When Ca₄As₂BrI (R3̄m) is calculated with hybrid DFT (HSE06), the cell volume V (hexagonal axes) is 719.7 Å³ and the number of formula units Z is 3.
When CuSn (P6/mmm) is calculated with DFT (PBEsol), the volume of the conventional unit cell (Z = 3) is 112.6 Å³ and the volume per atom is 18.76 Å³.